First-principles data

Within DFT-PBEsol, AgAu₂Sn in #25 is found to have a unit cell volume (8 atoms) of 146.8 Å³.
Within DFT-r2SCAN, Al₃NP₂ in #115 is found to have a cell volume V (12 atoms) of 197.5 Å³.
Within DFT-PBEsol, Al₃P₂Sb in #44 is found to have a unit-cell volume of 276.5 Å³, a number of formula units Z of 2 and a volume per atom of 23.05 Å³.
Within SevenNet-l3i5 (machine-learned potential), PtAl₃ in #194 is found to have a unit cell volume (8 atoms) of 129.0 Å³ and a volume per atom of 16.12 Å³.